1. PbNi2Ba (P4mm): r²SCAN crystallographic density Dx 8.30 g/cm3, formation energy with respect to competing phases 233 meV per atom, crystal binding energy relative to isolated atoms 3.70 eV atom⁻¹, DOS at EF 0.60 per eV per atom